First-principles data

According to r2SCAN, Sc15RuW16N48 [P1] has a density of 7.89 g/cm3 and an E_coh of 6.33 eV/atom. At the r2SCAN level, Cu2PdSi [#59] (non-spin-polarized) shows a density of 8.66 g/cm3, an E_coh of 4.39 eV/atom and a DOS at EF of 0.267 per eV per atom. At the r2SCAN+rVV10 level, Li2Pd4GeSi [P21/m] shows a density of 8.52 g/cm3, a formation energy with respect to competing phases of 0 meV/atom, an E_coh of 4.36 eV/atom and a DOS at EF of 0.36 per eV per atom. According to r2SCAN, TiWAl [Cmcm] has a density of 9.152 g/cm3, a mean nearest-neighbour (NN) spacing of 2.704 Å, a unit cell dimension a of 3.408 Å, a b lattice parameter of 13.01 Å, a unit cell dimension c of 4.234 Å and a mean distance d_avg of the 8 nearest atoms from the Ti site of 2.754 Å. At the r2SCAN+U level, SrMnO2(SO4) [#2] shows a density of 3.79 g/cm3, a formation energy with respect to competing phases of 78 meV/atom and a DOS at EF of 0.10 per eV per atom. At the r2SCAN level, Rb2NiSe3 [#11] shows a density of 4.31 g/cm3, a formation energy with respect to competing phases of 2 meV/atom and an E_coh of 3.18 eV/atom. At the r2SCAN level, HfCu4Ag [#216] shows a density of 10.92 g/cm3, a formation energy with respect to competing phases of -21 meV/atom, an E_coh of 4.29 eV/atom and a DOS at EF of 0.58 per eV per atom. At the r2SCAN+rVV10 level, InAlSb2 [#115] shows a density of 5.04 g/cm3, a formation energy with respect to competing phases of 8 meV/atom and an E_coh of 3.21 eV/atom. According to r2SCAN, Er6MnTe2 [#189] has a density of 9.17 g/cm3, a formation energy with respect to competing phases of -7 meV/atom and a DOS at EF of 0.53 per eV per atom. At the r2SCAN+rVV10 level, amorphous Hf57Al43 oxynitride with 18% N (remark: a learned potential made the glass) shows a density of 7.362 g/cm3, a Young's modulus (Y) of 157.643 GPa, a cation coordination number (mean) of 5.401, an avg. bond length of 2.011 Å and a formation energy of -3.130 eV/atom. According to r2SCAN+rVV10, Ge4SiTe5 [#160] has a density of 5.96 g/cm3, a formation energy with respect to competing phases of 86 meV/atom and an E_coh of 3.34 eV/atom. According to r2SCAN, CrMoB [#125] (2/2 superlattice) has a density of 8.193 g/cm3, a mean nearest-neighbour (NN) spacing of 2.187 Å, a unit cell dimension a of 5.327 Å, a unit cell dimension c of 9.071 Å, an average nearest-neighbor distance around Mo (CN = 15) of 2.700 Å and an average nearest-neighbor distance around Cr (CN = 15) of 2.585 Å. At the r2SCAN level, Mn2Co3IrGa2 [P-4m2] shows a density of 10.5 g/cm3. According to r2SCAN, Ca2CdSn [#225] has a density of 4.633 g/cm3, a mean nearest-neighbour (NN) spacing of 3.309 Å, a unit cell dimension a of 7.642 Å and a mean distance d_avg of the 8 nearest atoms from the Cd site of 3.309 Å. According to r2SCAN+rVV10, rock-salt sodium chloride [#225] has a density of 2.27 g/cm3, a formation energy with respect to competing phases of -511 meV/atom and an E_coh of 3.37 eV/atom. As measured, NaCl (Fm-3m) has a density of 2.16 g/cm³ (face-centred cubic) and a cohesive energy of 3.23 eV per atom (thermodynamic cycle). At the r2SCAN+rVV10 level, Cs3In5Ga4 [#119] shows a density of 5.68 g/cm3, a formation energy with respect to competing phases of -1 meV/atom and an E_coh of 2.57 eV/atom.